Formula, Symmetry, Case, Method, WF [eV]
TiMoN2, P63/mmc, (10-10) surface, r2SCAN, 3.68